Computed values

formula, symmetry, case, theory, remark, result
tetragonal HfO2(101) contacted by orthorhombic PtSi(100), -, -, r2SCAN+rVV10 with HSE06 band edges, this method failed a lab check: a barrier's change between two metals on one substrate, n-type Schottky barrier 2.27 eV; p-type Schottky barrier 4.03 eV
MoCrB, "Pmma, no. 51", -, DFT (r2SCAN), -, "Drude plasma energy ħΩ_p 2.70 eV; v_F,rms 2.61 ×10⁵ m/s; product of electrical resistivity ρ and carrier mean free path λ 20.1 ×10⁻¹⁶ Ω m²; ω_p,min 2.31 eV; maximum Drude plasma frequency 3.15 eV; resistivity–mean free path product along the best axis 16.5 ×10⁻¹⁶ Ω m²"
SrCuZnGa, R3m, -, DFT (r2SCAN), doubtful, Drude plasma frequency for light polarized along c 3.270 eV; out-of-plane (c-axis) ρλ product 27.78 10⁻¹⁶ Ω m²
monoclinic double perovskite Sr2HoNbO6, -, -, hybrid DFT (HSE06), 4f levels left out, computed minimum direct band gap 4.93 eV
In2Se (indium(I) selenide), "Cmcm, no. 63", -, r2SCAN+rVV10, -, mean In Bader volume 24.6 Å^3; mean Se Bader volume 29.5 Å^3
MoSi2 (molybdenum disilicide), "Cmcm, no. 63", -, DFT (r2SCAN), -, computed band gap E_g 0.00 eV
SrCuScSe3, "P21/m, no. 11", -, DFT (r2SCAN), -, Fröhlich coupling constant α for holes 1.84; binding energy of the hole polaron 52 meV; m_pol (holes) 1.3 m0
ordered Cs0.25Na0.5Li0.25Cl, "Cmcm, no. 63", -, r2SCAN+rVV10, -, electric field gradient (EFG) V_zz at cesium nuclei 4.98 ×10²¹ V/m²; EFG asymmetry parameter η at the Cs site 0.53; modulus of the cesium nuclear quadrupole coupling e²Qq/h 0.413 MHz; highest ν_NQR(Cs) 0.086 MHz; electric field gradient (EFG) V_zz at sodium nuclei 0.24 ×10²¹ V/m²; EFG asymmetry parameter η at the Na site 0.12
CdZnSe2, I-42d, -, r2SCAN+rVV10, -, m_e* 0.12 m0
HfH2Se, R3m, -, DFT (r2SCAN), -, r2SCAN band gap without spin-orbit coupling 0.82 eV
LaAlO3 (LAO), "Cmcm, no. 63", "Al_La defect, site 8e at 0.33 0 0", r2SCAN with HSE06 band edges, -, emission bandwidth at 300 K for electron capture by a center of charge +1 0.72 eV
TiCoPd2, "P4/mmm, no. 123", -, DFT (PBEsol), -, computed band gap E_g 0.00 eV